When the (1 0 0) surface of AuLaN (space group P4/nmm, #129) (t_film = 7.3 Å) is calculated with DFT (PBEsol), the density of states within about 0.2 eV of the Fermi level is 0.262 states/eV per atom. We ran r2SCAN+SOC on CoNbSi (space group Pnma, #62) (remark: The undoped crystal's own electrons and holes change the coefficient by 10 μV/K or more up to 10²¹ per cm³ at 300 K, up to 10²¹ at 600 K and up to 10²¹ at 900 K, and the second set's often at heavier doping and lower temperature too. Those values, of which some even have their sign reversed, hang on the overlap, and on giving electrons and holes the same relaxation time) and found that its undoped conductivity over relaxation time (a, 300 K) is 33 ×10¹⁸ per Ω m s, its undoped conductivity over relaxation time (a, 600 K) is 34 ×10¹⁸ per Ω m s, its undoped conductivity over relaxation time (a, 900 K) is 37 ×10¹⁸ per Ω m s, its undoped conductivity over relaxation time (b, 300 K) is 69 ×10¹⁸ per Ω m s, its undoped conductivity over relaxation time (b, 600 K) is 70 ×10¹⁸ per Ω m s and its undoped conductivity over relaxation time (b, 900 K) is 75 ×10¹⁸ per Ω m s. We ran r2SCAN meta-GGA on TmMg2 (space group Cmcm) (remark: 4f moments left out; the magnetic order is undecided) and found that its largest atomic moment is 0.24 μB, its magnetisation is 0.05 T, its size of the spin polarisation at Fermi level is 31 % and its lead of parallel spins over the best other order is 2.3 meV per magnetic atom. We ran r2SCAN+rVV10 on amorphous As26Se46Te28 (remark: a learned potential made the glass; its conductivities tend to be high) and found that its Cahill-Pohl minimum thermal conductivity at 300 K is 0.24 W/(m K), its Cahill-Pohl minimum thermal conductivity at high temperature is 0.25 W/(m K), its longitudinal speed of sound is 2.14 km/s and its transverse speed of sound is 1.13 km/s. We ran r2SCAN with HSE06 band edges on antisite hafnium on the barium sublattice in HfBa2O4 (space group I4/mmm, #139) (at the defect's most favorable μ limit) and found that its formation energy with Fermi level at valence band top (charge +2) is -4.38 eV. When Fr2GeTe3O12 (space group R-3m, #166) is calculated with r2SCAN meta-GGA, the distance to the next valence band is 0.06 eV. We ran DFT-LDA on Mg3BN3 (space group P63/m, #176) and found that its mean electron mass is 0.34 m_e. We ran r2SCAN+U and HSE06 on olivine-type CoCaGeO4 and found that its static permittivity is 7.8.